formula  space group  functional  result
NaK₂  P4₂/mnm, tetragonal  DFT (r2SCAN)  unit cell volume (Z = 10) 1855 Å³
β-cobalt aluminide  -  DFT (PBE)  unit cell volume 23.20 Å³; number of atoms in the cell 2
CoWSi  Pnma, orthorhombic  PET-OMat-S (machine-learned potential)  unit-cell volume 151.3 Å³; number of formula units Z 4; volume per atom 12.61 Å³
HfFe₂Se₄  P1̄, triclinic  r2SCAN+rVV10  volume of the unit cell (56 atoms) 1289 Å³; volume per atom 23.01 Å³
KCoF3  I4/mcm  DFT (r2SCAN)  conventional cell volume 265.2 Å³; number of formula units Z 4
La3In2Ga  P-3m1  MACE-MPA-0 (machine-learned potential)  cell volume V 177.5 Å³; number of atoms in the cell 6
NiCoTa  Imma, orthorhombic  DFT (PBEsol)  unit cell volume (12 atoms) 148.0 Å³
germanium(II) oxide  Pnma, orthorhombic  r2SCAN+rVV10  unit cell volume (Z = 4) 122.6 Å³; volume per atom 15.32 Å³
PdNa  Pm3̄m, cubic  DFT (r2SCAN)  unit cell volume (2 atoms) 35.40 Å³
BiHgNaS₄  I4̄, tetragonal  r2SCAN+SOC  unit cell volume 421.3 Å³; number of formula units Z 2; volume per atom 30.09 Å³
BiTa₅Hf₂Cs  P4/nmm, tetragonal  r2SCAN+rVV10  unit cell volume (Z = 2) 439.7 Å³
TiInCuS₃  Cmcm, orthorhombic  DFT (r2SCAN)  conventional cell volume (24 atoms) 461.8 Å³